DFT results

Task: estimate the DFT-PBEsol result for cubic RhNiIn2 in Fm-3m.
Answer: cell volume 251.0 Å³ and number of formula units Z 4

Task: estimate the EAM (force field) result for MoAu5 in P2/m.
Answer: cell volume V (Z = 1) 102.8 Å³

Task: estimate the r²SCAN+D3(BJ) result for hexagonal BiTaP2Cl2 in P-6m2.
Answer: cell volume V 126.4 Å³ and number of atoms in the cell 6

Q: What does r²SCAN+rVV10 give for rhombohedral TlLaBr6 in R3?
A: The volume of the unit cell (hexagonal axes, Z = 3) is 838.3 Å³.

Q: What does hybrid DFT (HSE06) give for orthorhombic ZrNbSb in Fmmm?
A: The conventional cell volume is 500.8 Å³ and the number of atoms in the cell is 24.

Q: What does r²SCAN+rVV10 give for rhombohedral RaHfBr6 in R-3?
A: The unit-cell volume (hexagonal axes) is 847.9 Å³ and the number of atoms in the cell is 24.

Task: estimate the r²SCAN+rVV10 result for tetragonal TiNi8Ga in P4/m.
Answer: unit cell volume 110.4 Å³ and number of atoms in the cell 10

Q: What does DFT (r2SCAN) give for monoclinic Cu3Fe2IrO6 in C2/m?
A: The volume of the unit cell (Z = 2) is 275.0 Å³.

Q: What does r²SCAN+U+rVV10 give for Fr3Mn2I8 in R-3m?
A: The unit cell volume (hexagonal axes, Z = 3) is 1837 Å³.

Task: estimate the DFT (r2SCAN) result for hexagonal ZrMoN2 in P-6m2.
Answer: cell volume V (4 atoms) 43.80 Å³ and volume per atom 10.95 Å³

Q: What does MACE-MPA-0 (machine-learned potential) give for orthorhombic V2B3 in Cmcm?
A: The volume of the conventional unit cell (Z = 4) is 167.3 Å³.

Q: What does MACE-MPA-0 (machine-learned potential) give for monoclinic ZrVSe4 in Pc?
A: The cell volume (Z = 2) is 259.9 Å³ and the volume per atom is 21.66 Å³.

Task: estimate the DFT-PBEsol result for zircon scandium vanadate.
Answer: volume of the conventional unit cell (Z = 4) 278.7 Å³

Task: estimate the DFT-PBEsol result for LaPd2Ge2 in I4/mmm.
Answer: conventional cell volume 189.5 Å³ and number of atoms in the cell 10

Task: estimate the rev-vdW-DF2 result for rhombohedral BSeF in R3m.
Answer: unit cell volume (hexagonal axes) 144.5 Å³, number of formula units Z 3 and volume per atom 16.05 Å³

Q: What does DFT (LDA) give for YFe6Ga6 in Immm?
A: The unit cell volume (26 atoms) is 340.0 Å³.